First-principles data

Within r²SCAN, Si2SnTi5 (#140) is found to have a smallest silicon–silicon separation d_min of 2.46 Å, a d_NN(Ti–Si) of 2.58 Å and a d_NN(Ti–Sn) of 2.81 Å.
Within r²SCAN, a (001)-oriented In3Mg2Sn3 surface (#47) (InSn termination above MgIn) is found to have an electron work function of 4.2 eV.
ordered Rb2.5K0.5Bi (#187) was studied in HSE, where its computed band gap equals 0.3 eV.
Within r2SCAN+rVV10, C34CoO4 (#166) is found to have a 3d orbital population per Co atom (occupied states) of 7.7, a DOS-weighted average of E − E_VBM over occupied Co 3d states of -2.80 eV, a 2p orbital population per C atom (occupied states) of 2.5, a DOS-weighted average of E − E_VBM over occupied C 2p states of -5.41 eV, a 2p orbital population per O atom (occupied states) of 4.4 and a DOS-weighted average of E − E_VBM over occupied O 2p states of -6.91 eV.
Within r2SCAN with HSE06 band edges, La on Ba's site in Ba2ZnN2 (I4/mmm) (remark: further charges may be stable) is found to have a (+/0) defect level above the top of the valence band of 1.26 eV and a (+/0) defect level below the bottom of the conduction band of 0.01 eV.
Within rev-vdW-DF2, ordered Mo0.5W0.5Ge2 (#65) is found to have a heat of formation of 0.1 eV/atom.
P-type carriers in Ag2HfS6Sc2 (#162) was studied in r2SCAN+SOC (remark: The undoped crystal's own electrons and holes change the coefficient by 10 μV/K or more up to 10¹⁸ per cm³ at 900 K, and the second set's often at heavier doping and lower temperature too. Those values hang on the gap, and on giving electrons and holes the same relaxation time. r2SCAN usually makes a gap too narrow. HSE06 gives these bands a gap of 1.82 eV), where its Seebeck coefficient (1e+18 cm⁻³ doping, 300 K) equals 628 μV K⁻¹, its Seebeck coefficient (1e+19 cm⁻³ doping, 300 K) equals 430 μV K⁻¹, its Seebeck coefficient (1e+20 cm⁻³ doping, 300 K) equals 238 μV K⁻¹ and its Seebeck coefficient (1e+21 cm⁻³ doping, 300 K) equals 63 μV K⁻¹.
A H_{i} center in Bi2O6S (#15) (under the most favorable growth conditions for the defect) was studied in r2SCAN with HSE06 band edges, where its formation energy (charge +1, Fermi level at VBM) equals -1.13 eV and its formation energy (charge -1, Fermi level at VBM) equals 5.27 eV.